{"formula": "Ca4VO5", "sg": "#87", "xc": "r²SCAN+U", "magnetic moment per formula unit [μB]": 0.00}